{"compound": "Li1 S2 Y1", "space_group": "No. 166", "method": "r²SCAN", "Vzz at the S nucleus [×10²¹ V/m²]": -0.29, "S quadrupolar asymmetry parameter ηQ": 0.00, "magnitude of e²qQ/h at the S site [MHz]": 0.479, "frequency of the uppermost S NQR line [MHz]": 0.240}
{"compound": "hcp Li", "method": "HSE", "Debye temperature from elastic constants [K]": 385.9, "expt.": "Debye temperature = 355 K (hcp, calorimetric)"}
{"compound": "C12H9CdCl2N3", "space_group": "No. 2", "method": "r2SCAN+rVV10", "nearest-neighbour bond length d(N–H) [Å]": 1.03, "nearest-neighbour bond length d(C–H) [Å]": 1.08, "nearest-neighbour bond length d(C–N) [Å]": 1.33, "nearest-neighbour bond length d(H–Cl) [Å]": 2.20, "nearest-neighbour bond length d(Cd–N) [Å]": 2.30, "nearest-neighbour bond length d(Cd–Cl) [Å]": 2.49}
{"compound": "Co2 Nb1 Zn1", "space_group": "No. 225", "method": "r²SCAN", "mean atoms-in-molecules (AIM) basin volume for Nb [Å^3]": 13.4, "mean atoms-in-molecules (AIM) basin volume for Co [Å^3]": 13.2, "mean atoms-in-molecules (AIM) basin volume for Zn [Å^3]": 12.1}
{"compound": "C20H24N2O14Rb2", "space_group": "No. 2", "system": "(0 1 0) surface plane, terminated by H over 2 H, from the bulk band edges", "method": "r2SCAN+rVV10", "surface electron affinity χ [eV]": 4.3}
{"compound": "In1 Ir1 Zr1", "space_group": "No. 189", "method": "r²SCAN", "ωp [eV]": 1.87, "root-mean-square Fermi velocity [×10⁵ m/s]": 2.97, "bulk resistivity × electron mean free path [×10⁻¹⁶ Ω m²]": 45.5, "minimum plasma frequency [eV]": 1.78, "Drude plasma energy (maximum over directions) [eV]": 2.02, "ρ0λ along the best axis [×10⁻¹⁶ Ω m²]": 40.0}
{"compound": "Ag2 Br7 K3", "space_group": "No. 139", "method": "r2SCAN+rVV10", "mean atoms-in-molecules (AIM) basin volume for K [Å^3]": 23.5, "mean atoms-in-molecules (AIM) basin volume for Ag [Å^3]": 16.5, "mean atoms-in-molecules (AIM) basin volume for Br [Å^3]": 37.7}
{"compound": "Cl6 Cu1 Pb2", "space_group": "No. 14", "method": "r2SCAN+rVV10", "saturation magnetic polarisation Js [T]": 0.053}
{"compound": "C3H5NS2", "space_group": "No. 2", "method": "r2SCAN+rVV10", "energy above hull (E_hull) [meV atom⁻¹]": 147, "cohesive energy per atom [eV/atom]": 4.24, "calculated density [g/cm3]": 1.66}
{"compound": "Al5 As1 Ga1 P5", "space_group": "No. 8", "system": "+2% equibiaxial strain in (001)", "method": "r²SCAN", "softest optical mode frequency at q = 0 (negative if unstable) [cm^-1]": 90.44, "ε∞ (isotropic average)": 7.903, "zero-frequency electronic refractive index (directional average)": 2.811}
{"compound": "Rb1 S2 Sc1", "space_group": "No. 166", "method": "r²SCAN", "energy above hull (E_hull) [meV atom⁻¹]": 0.0, "cohesive energy per atom [eV/atom]": 4.67, "calculated density [g/cm3]": 3.32}
{"compound": "Cs2CeCu3F12", "space_group": "R-3m", "method": "r2SCAN+U", "mean atoms-in-molecules (AIM) basin volume for Cs [Å^3]": 37.8, "mean atoms-in-molecules (AIM) basin volume for Ce [Å^3]": 15.8, "mean atoms-in-molecules (AIM) basin volume for Cu [Å^3]": 9.0, "mean atoms-in-molecules (AIM) basin volume for F [Å^3]": 15.5}
{"compound": "C14H12MnNO3", "space_group": "P-1", "method": "r2SCAN+rVV10", "E(VB) − E(VB−1) [eV]": 0.00}
{"compound": "Al3 Mg4", "space_group": "No. 191", "method": "r²SCAN", "K0 [GPa]": 55}
{"compound": "Sb1 Sc1 Te3", "space_group": "No. 62", "system": "(0 1 0) surface plane, 4.2 Å thin film", "method": "HSE", "surface electron affinity χ [eV]": 4.2}
{"compound": "Sc7As2Te2", "space_group": "Imm2", "system": "neutral Te vacancy (8-fold site), 33-atom cell, from the pure elements", "method": "GGA-PBEsol", "E_form [eV]": 3.8}
{"compound": "Al1 La1 Ni3 Zn1", "space_group": "No. 10", "method": "r²SCAN", "unscreened intraband plasma energy [eV]": 4.39, "smallest principal Drude plasma energy ħω_p [eV]": 4.13, "lowest-energy plasmon [eV]": 13.10, "LSPR quality factor −ε′/ε″ (λ = 633 nm)": 0.36, "solar absorptance αs (opaque) [%]": 36, "luminous transmittance of a 10 nm thick film [%]": 28}
{"compound": "TaSe3", "space_group": "P21/m", "method": "r2SCAN+rVV10", "elastic constant C11 [GPa]": 57.5, "elastic constant C12 [GPa]": 19.0, "elastic constant C13 [GPa]": 25.4, "elastic constant C22 [GPa]": 172, "elastic constant C23 [GPa]": 23.7, "elastic constant C33 [GPa]": 94.6}
{"compound": "Al5 Cu1 S2 Se6", "space_group": "No. 160", "method": "HSE", "computed Eg^dir [eV]": 1.848}
{"compound": "Ir2 Mo1 Rh6", "space_group": "No. 12", "method": "r²SCAN", "reflectivity (450 nm) [%]": 73, "reflectivity (550 nm) [%]": 76, "reflectivity (633 nm) [%]": 77, "reflectivity (650 nm) [%]": 77}
{"compound": "CaCoN3", "space_group": "Pmma", "method": "r²SCAN", "average Bader charge of Ca [e]": 1.51, "average Bader charge of Co [e]": 0.79, "average Bader charge of N [e]": -0.77}
{"compound": "ordered Ga0.2Al0.8P0.8As0.2", "space_group": "No. 8", "system": "(0 1 0) surface plane, 3.9 Å thin film", "method": "TM", "surface ionization potential (IP) [eV]": 5.9}
{"compound": "NASICON-type KZr2(PO4)3", "method": "r2SCAN shifted to the HSE06 gap", "RI (long-wavelength limit)": 1.65, "high-frequency relative permittivity": 2.72, "refractive index at 589 nm": 1.67, "long-wavelength birefringence": 0.019, "birefringence Δn at 589 nm": 0.020, "V-number": 49, "expt.": "refractive index = 1.656 (at 589 nm, least principal value)"}
{"compound": "At3 Sr1", "space_group": "No. 11", "method": "r2SCAN+rVV10", "formation energy [eV/atom]": -1.3}
{"compound": "Ti3P", "space_group": "P42/n", "system": "(101) surface", "method": "r²SCAN", "surface energy [J m⁻²]": 2.1}
{"compound": "Al1 Ga1 Ni3 Ta1", "space_group": "No. 99", "method": "r²SCAN", "optical reflectivity at a wavelength of 589 nm [%]": 39.30, "refractive index at 589 nm": 2.318, "optical extinction coefficient at a wavelength of 589 nm": 2.065, "refractive index at 193 nm": 1.872, "optical extinction coefficient at a wavelength of 193 nm": 2.640}
{"compound": "C14 Laves phase NbFe2", "method": "r²SCAN", "remark": "metallic, and in good metals electrons carry most of the heat", "Pugh's ductility index (B/G)": 1.86, "speed of sound (longitudinal) [km/s]": 6.01, "shear sound velocity [km/s]": 3.36, "average elastic wave velocity vm [km/s]": 3.74, "Debye temperature [K]": 465, "minimum lattice contribution to the thermal conductivity [W/mK]": 1.2}
{"compound": "ZnGa3ON3", "space_group": "P1", "system": "holes", "method": "r2SCAN + SOC", "maximum S²σ/τ at 300 K [×10¹⁰ W/(m K² s)]": 12, "maximum S²σ/τ at 600 K [×10¹⁰ W/(m K² s)]": 35, "maximum S²σ/τ at 900 K [×10¹⁰ W/(m K² s)]": 55}
{"compound": "Li4P2O8·4H2O", "space_group": "No. 14", "method": "r²SCAN", "energy above hull (E_hull) [meV atom⁻¹]": 62, "cohesive energy per atom [eV/atom]": 4.23, "calculated density [g/cm3]": 1.98}
{"compound": "Br1 H1 Se1 Tl2", "space_group": "No. 11", "system": "+1.2% equibiaxial strain in (001)", "method": "GGA-PBEsol", "softest optical mode frequency at q = 0 (negative if unstable) [cm^-1]": 18.85, "ε∞ (isotropic average)": 7.684, "zero-frequency electronic refractive index (directional average)": 2.772}
{"compound": "Al-O-N glass (42.9 at.% O and 14.3 at.% N, balance Al)", "system": "substitutional Ga on the Al site, site-averaged", "method": "r²SCAN", "remark": "the same calculation in HSE06 failed its lab check in oxides; a learned potential made the glass", "(+/0) level relative to the valence band maximum [eV]": 0.37, "(0/−) level relative to the valence band maximum [eV]": 4.09, "(−/2−) level relative to the valence band maximum [eV]": 2.46, "(0/2−) level relative to the valence band maximum [eV]": 3.28}
{"compound": "Cl2 O2 Pr1 Sm1", "space_group": "No. 99", "method": "r2SCAN shifted to the HSE06 gap", "RI (long-wavelength limit)": 1.99, "high-frequency relative permittivity": 3.94, "refractive index at 589 nm": 2.02, "long-wavelength birefringence": 0.039, "birefringence Δn at 589 nm": 0.041, "V-number": 43}